At the r2SCAN meta-GGA level, YSc2InN4 (yttrium scandium indium nitride) (space group Pmmm) shows a unit cell volume (8 atoms) of 101.0 Å³ and a volume per atom of 12.62 Å³. According to DFT (PBEsol), K2MgF4 (potassium magnesium fluoride) (space group I4/mmm) has a conventional cell volume of 205.7 Å³ and a number of formula units Z of 2. At the r2SCAN meta-GGA level, the Co-Ni-Cu compound CoNi9Cu2 (space group P4/mmm) shows a volume of the conventional unit cell (12 atoms) of 127.8 Å³. According to HSE06 hybrid DFT, Cs2TiClBr5 (space group I4mm) has a cell volume V of 651.0 Å³, a number of formula units Z of 2 and a volume per atom of 36.17 Å³. According to r2SCAN+rVV10, TbIrIn (space group P-62m) has a unit cell volume of 188.7 Å³ and a number of formula units Z of 3. At the SevenNet-0 (machine-learned potential) level, Ag2CuAsO4 (space group P1) shows a unit cell volume of 114.5 Å³, a number of formula units Z of 1 and a volume per atom of 14.31 Å³. According to r2SCAN meta-GGA, GaTi15O32 (space group C2) has a cell volume (96 atoms) of 982.1 Å³. According to PET-MAD-S 1.6+D3(BJ) (machine-learned potential), Mg2Zn3S5 (magnesium zinc sulfide) (space group R3m) has a cell volume V (hexagonal axes, 30 atoms) of 614.0 Å³. According to HSE06 hybrid DFT, the Ta-Nb-Ir-Ni compound Ta2NbIrNi2 (space group I4mm) has a unit cell volume of 351.6 Å³, a number of atoms in the cell of 24 and a volume per atom of 14.65 Å³. According to r2SCAN meta-GGA, YZrAs (space group I4/mmm) has a cell volume V (Z = 4) of 266.2 Å³. At the r2SCAN meta-GGA level, BaPdBiO6 (barium palladium bismuth oxide) (space group P312) shows a unit cell volume (9 atoms) of 146.5 Å³. At the DFT (PBE) level, Ti2TaPd3Ge3 (space group Amm2) shows a volume of the conventional unit cell of 286.5 Å³ and a number of atoms in the cell of 18. At the r2SCAN+U level, 2H-BaMnO3 (space group P6_3/mmc) shows a unit cell volume (Z = 2) of 136.9 Å³ and a volume per atom of 13.69 Å³. According to r2SCAN+rVV10, SnPTe3 (space group Pc) has a unit cell volume of 628.8 Å³, a number of atoms in the cell of 20 and a volume per atom of 31.44 Å³. According to SevenNet-l3i5 (machine-learned potential), wolframite-type ScNbO4 has a unit-cell volume of 145.1 Å³ and a number of atoms in the cell of 12. According to MACE-MPA-0 (machine-learned potential), MgLa3Ru (space group Pm-3m) has a volume of the conventional unit cell (Z = 1) of 170.2 Å³.